With r²SCAN with HSE06 band edges, we obtain for V_{S} in kesterite Cu2ZnSnS4 (at the defect's most favorable μ limit) (remark: further charges may be stable) a formation energy with Fermi level at valence band top (charge 0) of 1.12 eV.

With r²SCAN with HSE06 band edges, we obtain for Mn_{Zr} in Ba2Zr7O16 [R-3] (3a site, fractional coordinates 0, 0, 0, growth limit where the defect forms most readily) a formation energy with Fermi level at valence band top (charge +2) of -0.32 eV, a formation energy with Fermi level at valence band top (charge +1) of 0.46 eV, a formation energy with Fermi level at valence band top (charge -1) of 4.29 eV and a formation energy with Fermi level at valence band top (charge -2) of 7.72 eV.

Calculations on S on As's site in Ba2Sr3As4 [P21/c] (site 4e at 0.4 0.53 0.68, in the growth that favours it most) with r²SCAN+rVV10 with HSE06 band edges (remark: further charges may be stable) yield a formation energy with Fermi level at valence band top (charge +1) of -0.29 eV.

Calculations on Al on Si's site in Cu3Ga3SiSe8 [P-4] (in the growth that favours it most) with r²SCAN with HSE06 band edges yield a formation energy with Fermi level at valence band top (charge 0) of 0.60 eV and a formation energy with Fermi level at valence band top (charge -1) of 0.68 eV.

With r²SCAN with HSE06 band edges, we obtain for Fe_{Zn} in wurtzite ZnS (at the defect's most favorable μ limit) a formation energy with Fermi level at valence band top (charge +1) of -0.80 eV, a formation energy with Fermi level at valence band top (charge 0) of 0.28 eV and a formation energy with Fermi level at valence band top (charge -1) of 3.17 eV.

With r²SCAN with HSE06 band edges, we obtain for Si_{Al} in theta-Al2O3 (Wyckoff 4i, x = 0.09, y = 0, z = 0.3, growth conditions giving the defect its lowest formation energy) (remark: further charges may be stable) a formation energy with Fermi level at valence band top (charge +1) of -3.48 eV and a formation energy with Fermi level at valence band top (charge -1) of 8.99 eV.

With r²SCAN+rVV10 with HSE06 band edges, we obtain for S vacancy in Bi2AsS2 [C2/m] (site 4i at 0.33 0 0.42, in the growth that favours it most) a formation energy with Fermi level at valence band top (charge +2) of 0.98 eV, a formation energy with Fermi level at valence band top (charge +1) of 1.13 eV and a formation energy with Fermi level at valence band top (charge 0) of 0.88 eV.

With r²SCAN+rVV10 with HSE06 band edges, we obtain for V_{Se} in Zn3Te2Se [Cc] (at the defect's most favorable μ limit) a formation energy with Fermi level at valence band top (charge +2) of 0.67 eV, a formation energy with Fermi level at valence band top (charge +1) of 1.96 eV, a formation energy with Fermi level at valence band top (charge 0) of 2.33 eV, a formation energy with Fermi level at valence band top (charge -1) of 4.00 eV, a formation energy with Fermi level at valence band top (charge -2) of 5.44 eV and a formation energy with Fermi level at valence band top (charge -3) of 8.15 eV.

With r²SCAN with HSE06 band edges, we obtain for Os vacancy in Os2Si3 [Pbcn] (site 4c at 0 0.04 0.25, in the growth that favours it most) (remark: further charges may be stable) a formation energy with Fermi level at valence band top (charge +2) of 0.42 eV, a formation energy with Fermi level at valence band top (charge +1) of 1.46 eV, a formation energy with Fermi level at valence band top (charge 0) of 2.31 eV, a formation energy with Fermi level at valence band top (charge -1) of 3.42 eV and a formation energy with Fermi level at valence band top (charge -2) of 4.37 eV.

With r²SCAN with HSE06 band edges, we obtain for La on Bi's site in Bi2O2(SeO4) [Ccce] (in equilibrium with the phases into which the crystal would decompose) a formation energy with Fermi level at valence band top (charge +3) of -1.34 eV.

Calculations on Sb_{Si} in NaSi [C2/c] (8f site at (0.06, 0.2, 0.69), most favorable growth conditions for the defect) with r²SCAN with HSE06 band edges yield a formation energy with Fermi level at valence band top (charge +1) of 0.83 eV, a formation energy with Fermi level at valence band top (charge 0) of 1.76 eV and a formation energy with Fermi level at valence band top (charge -1) of 3.22 eV.

Calculations on Sn_{Bi} in Bi3InO6 [R-3] (at the defect's most favorable μ limit) with r²SCAN with HSE06 band edges yield a formation energy with Fermi level at valence band top (charge -1) of 3.68 eV.

Calculations on La_{Sr} in Sr2GaAlSe5 [Cmc21] (4a site, fractional coordinates 0, 0.12, 0.38, growth limit where the defect forms most readily) with r²SCAN+rVV10 with HSE06 band edges yield a formation energy with Fermi level at valence band top (charge +1) of -1.27 eV and a formation energy with Fermi level at valence band top (charge 0) of 0.96 eV.

Calculations on Ca vacancy in Ca2Al2Sn2O9 [Pbcn] (in the growth that favours it most) with r²SCAN with HSE06 band edges yield a formation energy with Fermi level at valence band top (charge +2) of 3.34 eV, a formation energy with Fermi level at valence band top (charge -1) of 5.78 eV and a formation energy with Fermi level at valence band top (charge -2) of 7.86 eV.

Calculations on Pm_{Ge} in chalcopyrite BeGeP2 (at the defect's most favorable μ limit) with r²SCAN with HSE06 band edges yield a formation energy with Fermi level at valence band top (charge +2) of 3.88 eV, a formation energy with Fermi level at valence band top (charge +1) of 3.42 eV, a formation energy with Fermi level at valence band top (charge 0) of 3.59 eV and a formation energy with Fermi level at valence band top (charge -1) of 4.01 eV.

Calculations on V_{Si} in argyrodite Cu8SiSe6 [Pmn21] (at the defect's most favorable μ limit) with r²SCAN with HSE06 band edges (remark: By its imaginary polar vibration the perfect crystal would distort at 0 K, and these numbers are for the undistorted form) yield a formation energy with Fermi level at valence band top (charge -4) of 4.54 eV.

Calculations on F_{O} in pectolite (NaCa2Si3O8(OH)) (Wyckoff 2i, x = 0.37, y = 0.71, z = 0.35, growth conditions giving the defect its lowest formation energy) with r²SCAN with HSE06 band edges yield a formation energy with Fermi level at valence band top (charge +1) of -2.07 eV, a formation energy with Fermi level at valence band top (charge 0) of 3.81 eV and a formation energy with Fermi level at valence band top (charge -1) of 8.48 eV.

Calculations on C on N's site in rock-salt YN [Fm-3m] (in the growth that favours it most) with r²SCAN with HSE06 band edges yield a formation energy with Fermi level at valence band top (charge +1) of 1.22 eV, a formation energy with Fermi level at valence band top (charge 0) of 1.12 eV and a formation energy with Fermi level at valence band top (charge -1) of 1.88 eV.

With r²SCAN with HSE06 band edges, we obtain for interstitial Li in Th2O(PO4)2 [Cmce] (in the growth that favours it most) (remark: further charges may be stable) a formation energy with Fermi level at valence band top (charge +1) of -2.58 eV and a formation energy with Fermi level at valence band top (charge 0) of 3.35 eV.

Calculations on V_{Rb} in Rb2Li2SiO4 [P-1] (Wyckoff 2i, x = 0.03, y = 0.15, z = 0.27, growth conditions giving the defect its lowest formation energy) with r²SCAN with HSE06 band edges (remark: further charges may be stable) yield a formation energy with Fermi level at valence band top (charge 0) of 1.02 eV and a formation energy with Fermi level at valence band top (charge -1) of 2.48 eV.

With r²SCAN with HSE06 band edges, we obtain for V_{Se} in Ag5(PO4)Se [P4/nmm] (at the defect's most favorable μ limit) (remark: further charges may be stable) a formation energy with Fermi level at valence band top (charge 0) of 0.90 eV.

Calculations on F_{O} in α-PbO [P4/nmm] (at the defect's most favorable μ limit) with r²SCAN+rVV10 with HSE06 band edges (remark: further charges may be stable) yield a formation energy with Fermi level at valence band top (charge +1) of -1.04 eV and a formation energy with Fermi level at valence band top (charge 0) of 0.83 eV.

With r²SCAN+rVV10 with HSE06 band edges, we obtain for La_{Zn} in La2MgZnTe5 [Cmc21] (at the defect's most favorable μ limit) (remark: further charges may be stable) a formation energy with Fermi level at valence band top (charge +1) of 0.88 eV and a formation energy with Fermi level at valence band top (charge 0) of 2.21 eV.

Calculations on O_{Se} in GaSe2 [P1] (1a site, fractional coordinates 0.84, 0.42, 0.97, growth limit where the defect forms most readily) with r²SCAN+rVV10 with HSE06 band edges yield a formation energy with Fermi level at valence band top (charge +1) of 1.19 eV, a formation energy with Fermi level at valence band top (charge 0) of 1.04 eV, a formation energy with Fermi level at valence band top (charge -1) of 2.28 eV and a formation energy with Fermi level at valence band top (charge -2) of 4.13 eV.